Ga$_{2}$TeSe$_{2}$ (Cc) / DFT-HSE06 / calculated band gap: 1.31 eV